First-principles data

According to r2SCAN+DMFT at 600 K with a fixed double counting, Ni4Pd4Ag (space group I4/mmm) (double counting: fixed, bands: r2scan, kelvin: 600) has a magnetic-ion share of the DMFT DOS at the gap edge where that share is smaller (0 if gapless or if a wide band sets the gap) of 0.00 %. At the r2SCAN+DMFT at 600 K level, GaVO2 (space group R-3m) shows a magnetic-ion share of the DMFT DOS at the gap edge where that share is smaller (0 if gapless or if a wide band sets the gap) of 0.00 %. At the PBEsol+DMFT at 600 K with a fixed double counting level, Ru4ZnSi3 (space group P4/mmm) shows a magnetic-ion share of the DMFT DOS at the gap edge where that share is smaller (0 if gapless or if a wide band sets the gap) of 0.00 %. According to PBEsol+DMFT at 600 K with U = 5.9 eV and a fixed double counting, Ti5CrIn2 (space group I4/mcm) (u: 5.9, double counting: fixed, bands: pbesol, kelvin: 600) has a magnetic-ion share of the DMFT DOS at the gap edge where that share is smaller (0 if gapless or if a wide band sets the gap) of 0.00 %. At the r2SCAN+DMFT at 600 K with a fixed double counting level, CoNiPd2 (space group P-6m2) (double counting: fixed, bands: r2scan, kelvin: 600) shows a magnetic-ion share of the DMFT DOS at the gap edge where that share is smaller (0 if gapless or if a wide band sets the gap) of 0.00 %. At the PBEsol+DMFT at 600 K with a fixed double counting level, VMnP (space group Pnma) shows a magnetic-ion share of the DMFT DOS at the gap edge where that share is smaller (0 if gapless or if a wide band sets the gap) of 0.00 %. At the PBEsol+DMFT at 600 K with U = 2.3 eV, J = 0.9 eV and a fixed double counting level, V5Cr (space group Cmmm) (u: 2.3, j: 0.9, double counting: fixed, bands: pbesol, kelvin: 600) shows a magnetic-ion share of the DMFT DOS at the gap edge where that share is smaller (0 if gapless or if a wide band sets the gap) of 0.00 %. At the PBEsol+DMFT at 600 K with J = 0.64 eV level, MgCrN2 (space group R-3m) (j: 0.64, double counting: following, bands: pbesol, kelvin: 600) shows a magnetic-ion share of the DMFT DOS at the gap edge where that share is smaller (0 if gapless or if a wide band sets the gap) of 0.00 %. At the r2SCAN+DMFT at 600 K with a fixed double counting level, Co2RhGa2 (space group I4/mmm) (double counting: fixed, bands: r2scan, kelvin: 600) shows a magnetic-ion share of the DMFT DOS at the gap edge where that share is smaller (0 if gapless or if a wide band sets the gap) of 0.00 %. According to PBEsol+DMFT at 600 K with U = 6 eV and a fixed double counting, VMnGa5 (space group Cmmm) (u: 6.0, double counting: fixed, bands: pbesol, kelvin: 600) has a magnetic-ion share of the DMFT DOS at the gap edge where that share is smaller (0 if gapless or if a wide band sets the gap) of 0.00 %. At the PBEsol+DMFT at 600 K with a fixed double counting level, Sc3CoP2 (space group Pnma) shows a magnetic-ion share of the DMFT DOS at the gap edge where that share is smaller (0 if gapless or if a wide band sets the gap) of 0.00 %.